r²SCAN gives Zr2Au (C2/m, no. 12) a volume-specific absorption cross-section σ_abs/V of a small sphere in H₂O (400–700 nm) of 13 μm²/μm³ and a volume-specific absorption cross-section σ_abs/V of a small sphere in H₂O (700–1350 nm) of 4.2 μm²/μm³.

r²SCAN gives Sc3Ir2Cu (P4/mmm, no. 123) a volume-specific absorption cross-section σ_abs/V of a small sphere in H₂O (400–700 nm) of 22 μm²/μm³ and a volume-specific absorption cross-section σ_abs/V of a small sphere in H₂O (700–1350 nm) of 4.7 μm²/μm³.